Simulation summary

SrCa₂Si₂As₄ (C2/c)
functional: r²SCAN
V/N: 25.0 A^3/atom

FeRhPt (Cmcm)
functional: r²SCAN
abs(m_spin) on Fe (SOC): 3.40 μ_B
abs(m_spin) on Rh (SOC): 0.68 μ_B
abs(m_spin) on Pt (SOC): 0.26 μ_B
total spin moment (SOC included): 4.18 μB per formula unit